{"formula": "Ba9N12Nb2", "sg": "P-1", "xc": "DFT-r2SCAN", "E_above_hull [meV per atom]": 61, "cohesion energy [eV atom⁻¹]": 4.78, "crystallographic density Dx [g/cm^3]": 5.46}
{"formula": "At5Ca4P", "sg": "C2/m", "xc": "r²SCAN+rVV10", "Vzz(P) [×10²¹ V/m²]": -0.51, "P-site field-gradient asymmetry parameter": 0.42}
{"formula": "Ge2IrLaPt", "sg": "P4/nmm", "xc": "DFT-r2SCAN", "calculated band gap Eg [eV]": 0.0}
{"formula": "CaPd5 (0001)", "sg": "P6/mmm", "case": "outermost layer 3 Pd, subsurface CaPd2", "xc": "DFT-r2SCAN", "E_vac − EF [eV]": 5.0}
{"formula": "AlCsSe3Sr", "sg": "Cmcm", "xc": "r²SCAN+rVV10", "E_above_hull [meV per atom]": 77, "cohesion energy [eV atom⁻¹]": 4.07, "crystallographic density Dx [g/cm^3]": 4.02}
{"formula": "ZrFeIrAl", "sg": "F-43m", "xc": "DFT-r2SCAN", "E(VB) − E(VB−1) [eV]": 0.00}
{"formula": "InMgSm", "sg": "P-62m", "case": "holes", "xc": "DFT-HSE06", "600 K Seebeck coefficient when doped to 1e+18 carriers per cubic centimeter [uV/K]": -18, "600 K Seebeck coefficient when doped to 1e+19 carriers per cubic centimeter [uV/K]": -18, "600 K Seebeck coefficient when doped to 1e+20 carriers per cubic centimeter [uV/K]": -17, "600 K Seebeck coefficient when doped to 1e+21 carriers per cubic centimeter [uV/K]": 34}
{"formula": "Al4As2NP", "sg": "I-4", "xc": "DFT-HSE06", "electron effective mass [m₀]": 0.24}
{"formula": "CaFPZn", "sg": "P4/nmm", "xc": "r²SCAN shifted to the HSE06 gap", "calculated offset of the absorption onset above the band gap [eV]": 1.25, "absorption threshold for vertical transitions at α = 10 μm⁻¹ [eV]": 3.63, "589 nm absorption coefficient due to k-conserving transitions [per μm]": 0.00, "η_max of an ideal 0.5 μm thick solar cell (direct transitions only) [%]": 2.2}
{"formula": "O7STe2", "sg": "Pmn21", "xc": "r²SCAN+rVV10", "a-axis hole mass mh,a [m₀]": 1.3, "hole effective mass along [001] [m₀]": 3.1, "hole mass along the b-axis [m₀]": 7.4}
{"formula": "Ni4YZn", "sg": "Cmmm", "xc": "DFT-r2SCAN", "mean atoms-in-molecules (AIM) charge on Y [e]": 1.72, "mean atoms-in-molecules (AIM) charge on Ni [e]": -0.42, "mean atoms-in-molecules (AIM) charge on Zn [e]": -0.03}
{"formula": "BGa15Mo8O48 (100)", "sg": "Fmm2", "xc": "DFT-r2SCAN", "surface energy [J/m²]": 1.2}
{"formula": "Cu2InRuO6", "sg": "P-1", "xc": "DFT-r2SCAN", "modulus of elasticity in shear [GPa]": 54.3, "tensile modulus [GPa]": 142, "Poisson's ratio (μ)": 0.31, "crystallographic density Dx [g/cm^3]": 6.52, "bulk modulus [GPa]": 106, "universal elastic anisotropy index": 1.4}
{"formula": "ErPdBi", "sg": "F-43m", "xc": "MS2", "E_form [eV atom⁻¹]": -1.0}
{"formula": "AgAlTe2(110) (I-42d)/AlSb(110) (F-43m)", "xc": "r²SCAN+rVV10", "remark": "not checked against measurements", "ΔEv (AgAlTe2 relative to AlSb) [eV]": -0.41, "ΔEc (AgAlTe2 relative to AlSb) [eV]": -0.09}
{"formula": "Fr2PtF6", "sg": "P-3m1", "xc": "DFT-r2SCAN", "E_form [eV atom⁻¹]": -2.4}
{"formula": "IrNbPb", "sg": "F-43m", "xc": "evGW0@PBEsol", "calculated band gap Eg [eV]": 1.0}
{"formula": "Ba2FeN3Sr", "sg": "Pm", "xc": "DFT-r2SCAN", "maximum local moment m_max [μB]": 1.61, "magnetic polarization J [T]": 0.00, "energy advantage of parallel spin alignment over the best alternative arrangement [meV per magnetic atom]": -45}
{"formula": "Ga12La2Ni", "sg": "P4/nbm", "xc": "DFT-r2SCAN", "mean atoms-in-molecules (AIM) charge on La [e]": 1.40, "mean atoms-in-molecules (AIM) charge on Ni [e]": -0.57, "mean atoms-in-molecules (AIM) charge on Ga [e]": -0.19}
{"formula": "FNa5Nd4O16Si4", "sg": "I-4", "case": "V_Na, Wyckoff position 2a (0, 0, 0)", "xc": "r²SCAN with HSE06 band edges", "remark": "further charges may be stable", "zero-phonon line for electron capture in charge state 0 [eV]": 5.02, "E_rel (e⁻ capture at q = 0) [eV]": 1.36, "average vibrational quantum for electron capture by a centre of charge 0 [meV]": 63, "lower-bound estimate of the Huang–Rhys parameter S for electron trapping in charge state 0": 21.4, "classical activation energy for non-radiative electron capture by a centre of charge 0 [eV]": 2.48, "PL band maximum ħω_max for radiative capture of a CBM electron in charge state 0 [eV]": 3.67}
{"formula": "NbNi7Pt4", "sg": "P-1", "xc": "DFT-r2SCAN", "magnetic polarization J [T]": 0.35, "spin polarization at EF [%]": -51}
{"formula": "Ir2S4Zn", "sg": "Fd-3m", "case": "holes", "xc": "r²SCAN+SOC", "remark": "The undoped crystal's own electrons and holes change the coefficient by 10 μV/K or more up to 10¹⁸ per cm³ at 900 K, and the second set's often at heavier doping and lower temperature too. Those values hang on the gap, and on giving electrons and holes the same relaxation time. r2SCAN usually makes a gap too narrow. HSE06 gives these bands a gap of 2.13 eV", "900 K Seebeck coefficient when doped to 1e+18 carriers per cubic centimeter [uV/K]": 606, "900 K Seebeck coefficient when doped to 1e+19 carriers per cubic centimeter [uV/K]": 620, "900 K Seebeck coefficient when doped to 1e+20 carriers per cubic centimeter [uV/K]": 424, "900 K Seebeck coefficient when doped to 1e+21 carriers per cubic centimeter [uV/K]": 223}
{"formula": "AsSb3Te6", "sg": "P21/m", "case": "neutral V_Te, tellurium-rich environment", "xc": "r²SCAN+rVV10", "formation enthalpy [eV]": 1.1}
{"formula": "Ge6Ir4Mn", "sg": "I-42m", "case": "cell parameters taken from MnCo4Ge6", "xc": "vdW-DF-cx", "net magnetic moment μ [μB/atom]": 0.4}